With r²SCAN+rVV10, we obtain for Ba3GaO in Pnma, No. 62 an elastic constant (C44) of 17.2 GPa, an elastic constant (C55) of 15.8 GPa and an elastic constant (C66) of 17.3 GPa.
With DFT-r2SCAN, we obtain for Ba3In4Sn4 in Immm, No. 71 (remark: elastically unstable) an elastic constant (C44) of -10.5 GPa, an elastic constant (C55) of 10.3 GPa and an elastic constant (C66) of 17.2 GPa.
Calculations on Sc3IrAg2 in Cmmm, No. 65 with DFT-r2SCAN yield an elastic constant (C11) of 166 GPa, an elastic constant (C12) of 72.9 GPa, an elastic constant (C13) of 90.6 GPa, an elastic constant (C22) of 171 GPa, an elastic constant (C23) of 92.7 GPa and an elastic constant (C33) of 129 GPa.
Calculations on MgSc2Zr3N6 in C2/m, No. 12 with DFT-r2SCAN yield an elastic constant (C46) of 7.4 GPa.
With DFT-r2SCAN, we obtain for TiTaN2 in P4/mmm, No. 123 an elastic constant (C11) of 541 GPa, an elastic constant (C12) of 296 GPa, an elastic constant (C13) of 137 GPa, an elastic constant (C33) of 726 GPa, an elastic constant (C44) of 129 GPa and an elastic constant (C66) of 277 GPa.
With r²SCAN+U, we obtain for MnHf(SO4)3 in R3c, No. 161 an elastic constant (C11) of 90.1 GPa, an elastic constant (C12) of 38.9 GPa, an elastic constant (C13) of 72.3 GPa, an elastic constant (C33) of 98.9 GPa, an elastic constant (C44) of 48.8 GPa and an elastic constant (C14) of -14.9 GPa.
With DFT-r2SCAN, we obtain for CaZrTi2O7 in C2 an elastic constant (C11) of 167 GPa, an elastic constant (C12) of 110 GPa, an elastic constant (C13) of 108 GPa, an elastic constant (C22) of 150 GPa, an elastic constant (C23) of 97.9 GPa and an elastic constant (C33) of 191 GPa.
Calculations on Zr3Pd4Sb4 in Pm, No. 6 with DFT-r2SCAN yield an elastic constant (C46) of 1.7 GPa.